{"formula": "Ba3IrZn", "sg": "No. 11", "xc": "r2SCAN+rVV10", "mean atoms-in-molecules (AIM) basin volume for Ba [Å^3]": 38.0, "mean atoms-in-molecules (AIM) basin volume for Ir [Å^3]": 38.3, "mean atoms-in-molecules (AIM) basin volume for Zn [Å^3]": 37.8}
{"formula": "Rb3Li2UBr9", "sg": "P-3m1", "xc": "r2SCAN+U", "mean atoms-in-molecules (AIM) basin volume for Rb [Å^3]": 32.1, "mean atoms-in-molecules (AIM) basin volume for Li [Å^3]": 4.0, "mean atoms-in-molecules (AIM) basin volume for U [Å^3]": 19.9, "mean atoms-in-molecules (AIM) basin volume for Br [Å^3]": 42.2}
{"formula": "TlSn2Cl6", "sg": "No. 12", "xc": "r2SCAN+rVV10", "mean atoms-in-molecules (AIM) basin volume for Tl [Å^3]": 31.1, "mean atoms-in-molecules (AIM) basin volume for Sn [Å^3]": 22.1, "mean atoms-in-molecules (AIM) basin volume for Cl [Å^3]": 32.6}
{"formula": "Hf5GaSn3", "sg": "No. 193", "xc": "DFT-r2SCAN", "mean atoms-in-molecules (AIM) basin volume for Hf [Å^3]": 16.6, "mean atoms-in-molecules (AIM) basin volume for Ga [Å^3]": 20.2, "mean atoms-in-molecules (AIM) basin volume for Sn [Å^3]": 27.6}